DFT results

r²SCAN run on rhombohedral NaAsF6 finished: highest LO frequency of the IR-active modes = 745 1/cm
r2SCAN and r2SCAN+rVV10 run on CaLa2Se4 (space group I-42d) finished: highest LO frequency of the IR-active modes = 230 1/cm